MACE-MPA-0 (machine-learned potential) predicts that IrCu6 [Fmmm] has a conventional cell volume (28 atoms) of 354.9 Å³.
PET-MAD-S 1.6 (machine-learned potential) predicts that cubic RuTaW$_{2}$ [#225] has a conventional cell volume (16 atoms) of 251.2 Å³.
PBEsol gives orthorhombic ordered Hf$_{0.25}$Ti$_{0.75}$Si [#47] a conventional cell volume (8 atoms) of 119.3 Å³.
r2SCAN+rVV10 predicts that tetragonal ordered Sc$_{2}$Hf$_{0.5}$Zr$_{0.5}$Co$_{3}$ [#139] has a conventional cell volume of 373.9 Å³ and a number of atoms in the cell of 24.
PBE gives rorisite (CaClF) [#129] a conventional cell volume of 106.3 Å³ and a number of atoms in the cell of 6.
r2SCAN predicts that tetragonal ordered Pt$_{4}$NiZn$_{0.5}$Hg$_{0.5}$ [#139] has a conventional cell volume of 354.1 Å³ and a number of atoms in the cell of 24.
r2SCAN+D3(BJ) gives monoclinic ordered Hf$_{0.25}$Ti$_{0.75}$Br$_{2.5}$I$_{0.5}$ [#8] (remark: doubtful) a conventional cell volume of 989.9 Å³, a number of atoms in the cell of 32 and a volume per atom of 30.93 Å³.
r2SCAN+rVV10 predicts that tetragonal HfTe$_{4}$ [#124] has a conventional cell volume (10 atoms) of 313.0 Å³.
PBEsol gives orthorhombic AsV$_{2}$ [#59] a conventional cell volume of 80.82 Å³, a number of formula units Z of 2 and a volume per atom of 13.47 Å³.
HSE06 predicts that LiCuTa2O6 [R3] has a conventional cell volume (hexagonal axes) of 324.3 Å³ and a number of formula units Z of 3.
PET-OMAD-S (machine-learned potential) gives tetragonal NbO$_{6}$Sr$_{2}$Ti [#123] a conventional cell volume of 124.2 Å³, a number of atoms in the cell of 10 and a volume per atom of 12.42 Å³.
r2SCAN gives tetragonal AgTi$_{2}$Zr [#123] a conventional cell volume of 75.24 Å³ and a number of atoms in the cell of 4.
LDA gives layered LiO$_{2}$Rh a conventional cell volume (hexagonal axes, Z = 3) of 108.6 Å³ and a volume per atom of 9.050 Å³.
LDA predicts that hexagonal CoTi [#187] has a conventional cell volume of 25.10 Å³ and a number of atoms in the cell of 2.
HSE06+D3 predicts that rhombohedral gallium monotelluride [#160] has a conventional cell volume (hexagonal axes) of 344.0 Å³, a number of formula units Z of 6 and a volume per atom of 28.67 Å³.
r2SCAN gives monoclinic O$_{4}$PtRh [#10] a conventional cell volume of 63.42 Å³ and a number of formula units Z of 1.
AM05 gives trigonal Ga$_{2}$Ge$_{2}$LiMg [#156] a conventional cell volume (Z = 1) of 109.4 Å³ and a volume per atom of 18.23 Å³.
r2SCAN predicts that InBSi [P63/mmc] has a conventional cell volume (Z = 2) of 104.6 Å³ and a volume per atom of 17.43 Å³.
r2SCAN predicts that orthorhombic Mg$_{14}$MnZr [#38] has a conventional cell volume (32 atoms) of 704.3 Å³ and a volume per atom of 22.01 Å³.
PBE predicts that hexagonal Fe$_{2}$SeTe [#187] has a conventional cell volume of 70.04 Å³, a number of formula units Z of 1 and a volume per atom of 17.51 Å³.
HSE06+D3(BJ) gives trigonal GaNaSTe [#164] a conventional cell volume of 197.0 Å³ and a number of atoms in the cell of 8.
r2SCAN gives triclinic Li$_{7}$Mo$_{2}$NiO$_{10}$ [#2] a conventional cell volume (Z = 2) of 352.8 Å³.
PBEsol gives cubic ordered Mg$_{0.25}$Zn$_{0.75}$Te [#215] a conventional cell volume of 234.4 Å³ and a number of atoms in the cell of 8.
r2SCAN+rVV10 gives triclinic Br$_{2}$PdS [#2] a conventional cell volume of 199.0 Å³ and a number of formula units Z of 2.
B3LYP predicts that chalcopyrite cadmium silicon diphosphide has a conventional cell volume (Z = 4) of 353.0 Å³.
PET-OMat-S (machine-learned potential) gives YSc2GaN4 [P1] a conventional cell volume (16 atoms) of 196.5 Å³.
SevenNet-l3i5 (machine-learned potential) predicts that δ-yttrium(II) hydride has a conventional cell volume of 141.4 Å³, a number of atoms in the cell of 12 and a volume per atom of 11.78 Å³.
LDA gives trigonal Cd$_{3}$Mg$_{3}$S$_{3}$Se$_{2}$Te [#157] a conventional cell volume (Z = 1) of 310.1 Å³.
PET-MAD-S 1.6 (machine-learned potential) predicts that tetragonal InMoS$_{8}$SnY [#119] has a conventional cell volume (Z = 2) of 607.4 Å³.
RPBE predicts that TiAl2 [P-3m1] has a conventional cell volume (Z = 1) of 50.83 Å³.
RPBE predicts that rhombohedral Al$_{4}$AsP$_{3}$ [#166] has a conventional cell volume (hexagonal axes) of 413.3 Å³ and a number of formula units Z of 3.
HSEsol predicts that hexagonal CaGaZn [#194] has a conventional cell volume of 125.4 Å³ and a number of formula units Z of 2.